First-principles data

Crystal & Symmetry & System & Functional & Remark & Result \\
\hline
CaHfS3 & Pnma & Hf vacancy, in the growth that favours it most & r2SCAN with HSE06 band edges & further charges may be stable & E$_f$(q = +4, E$_F$ = E$_{VBM}$) 1.04 eV; E$_f$(q = +3, E$_F$ = E$_{VBM}$) 1.34 eV; E$_f$(q = +2, E$_F$ = E$_{VBM}$) 1.47 eV; E$_f$(q = +1, E$_F$ = E$_{VBM}$) 2.36 eV; E$_f$(q = 0, E$_F$ = E$_{VBM}$) 2.51 eV; E$_f$(q = -1, E$_F$ = E$_{VBM}$) 4.20 eV \\
CrVO4-type InPO4 & Cmcm & interstitial O, in the growth that favours it most & r2SCAN with HSE06 band edges & further charges may be stable & E$_f$(q = 0, E$_F$ = E$_{VBM}$) 3.56 eV; E$_f$(q = -1, E$_F$ = E$_{VBM}$) 7.30 eV; E$_f$(q = -2, E$_F$ = E$_{VBM}$) 9.99 eV \\
Sr$_2$CrN$_3$ & P$\bar{1}$, No. 2 & oxygen incorporated on the nitrogen sublattice, Wyckoff 2i, x = 0.4, y = 0.84, z = 0.91, growth conditions giving the defect its lowest formation energy & r2SCAN with HSE06 band edges & further charges may be stable & E$_f$(q = -1, E$_F$ = E$_{VBM}$) 3.16 eV \\
CaTe$_2$O$_5$ & P2$_1$/c, No. 14 & nitrogen incorporated on the oxygen sublattice, Wyckoff 4e, fractional coordinates (0.2, 0.52, 0.85), defect formation energy minimized over allowed chemical potentials & r2SCAN with HSE06 band edges & - & E$_f$(q = +3, E$_F$ = E$_{VBM}$) 1.15 eV; E$_f$(q = +2, E$_F$ = E$_{VBM}$) 1.52 eV; E$_f$(q = +1, E$_F$ = E$_{VBM}$) 2.65 eV; E$_f$(q = 0, E$_F$ = E$_{VBM}$) 3.99 eV; E$_f$(q = -1, E$_F$ = E$_{VBM}$) 5.52 eV \\
Cu$_2$HgSiSe$_3$S & Cm, No. 8 & phosphorus incorporated on the silicon sublattice, under the most favorable growth conditions for the defect & r2SCAN with HSE06 band edges & - & E$_f$(q = +1, E$_F$ = E$_{VBM}$) 0.67 eV; E$_f$(q = 0, E$_F$ = E$_{VBM}$) 1.74 eV \\
PbTeO$_3$ & P4$_1$, No. 76 & antisite lead on the tellurium sublattice, under the most favorable growth conditions for the defect & r2SCAN with HSE06 band edges & further charges may be stable & E$_f$(q = 0, E$_F$ = E$_{VBM}$) 2.51 eV; E$_f$(q = -2, E$_F$ = E$_{VBM}$) 5.42 eV \\
rock-salt CaS & - & magnesium incorporated on the calcium sublattice, under the most favorable growth conditions for the defect & r2SCAN with HSE06 band edges & - & E$_f$(q = +2, E$_F$ = E$_{VBM}$) 0.82 eV; E$_f$(q = 0, E$_F$ = E$_{VBM}$) 0.34 eV \\
Ag$_2$ZnIn$_2$S$_5$ & Cm, No. 8 & vanadium incorporated on the zinc sublattice, under the most favorable growth conditions for the defect & r2SCAN with HSE06 band edges & further charges may be stable & E$_f$(q = +2, E$_F$ = E$_{VBM}$) 0.69 eV; E$_f$(q = +1, E$_F$ = E$_{VBM}$) 0.09 eV; E$_f$(q = 0, E$_F$ = E$_{VBM}$) 1.20 eV \\